crystal & space group & case & functional & remark & result \\
\hline
monolayer MoSi2N4 stacked on monolayer PtS2 & - & - & r²SCAN+rVV10 & - & binding energy 17.6 meV/Å²; spacing 3.32 Å; interface dipole -0.136 eV \\
CrPt2Zn & I4/mmm & - & r2SCAN meta-GGA & - & electrons per atom (filled shells, Cr 3d) 5.0; band centre from the Fermi level (filled shells, Cr 3d) -2.08 eV; electrons per atom (filled shells, Pt 5d) 9.1; band centre from the Fermi level (filled shells, Pt 5d) -3.70 eV; electrons per atom (filled shells, Zn 3d) 10; band centre from the Fermi level (filled shells, Zn 3d) -7.39 eV \\
Ca3La4O9 & R3, no. 146 & electrons & HSE06 + SOC & - & Seebeck coefficient at 900 K (doping 1e+18 per cm³) -554 μV/K; Seebeck coefficient at 900 K (doping 1e+19 per cm³) -357 μV/K; Seebeck coefficient at 900 K (doping 1e+20 per cm³) -172 μV/K; Seebeck coefficient at 900 K (doping 1e+21 per cm³) -40 μV/K \\
TlGd(PO4)2 & I-4m2, no. 119 & - & r2SCAN meta-GGA & - & net moment 0.58 μB/atom \\
CsY2TlSe4 & P-6m2, no. 187 & uniaxial strain ε = -1% along [0001] & PET-MAD-S 1.6 (machine-learned potential) & - & energy relative to the unstrained cell 0.569 meV/atom; uniaxial stress, positive in tension -0.587 GPa \\
LiAlF4 & Cmmm, no. 65 & - & DFT (PBEsol) & - & lowest optical phonon at the zone centre (negative if imaginary) 83.14 cm⁻¹ \\
Ag3Ga3SiSe8 & P-4, no. 81 & holes & HSE06 + SOC & - & Seebeck coefficient at 900 K (doping 1e+18 per cm³) 720 μV/K; Seebeck coefficient at 900 K (doping 1e+19 per cm³) 522 μV/K; Seebeck coefficient at 900 K (doping 1e+20 per cm³) 324 μV/K; Seebeck coefficient at 900 K (doping 1e+21 per cm³) 132 μV/K \\
Ag2Ta4O11 & R-3c, no. 167 & holes & r²SCAN + SOC & The holes are so heavy that they may hop rather than move in bands, which the calculation assumes & Seebeck coefficient at 300 K (doping 1e+18 per cm³) 730 μV/K; Seebeck coefficient at 300 K (doping 1e+19 per cm³) 531 μV/K; Seebeck coefficient at 300 K (doping 1e+20 per cm³) 334 μV/K; Seebeck coefficient at 300 K (doping 1e+21 per cm³) 143 μV/K \\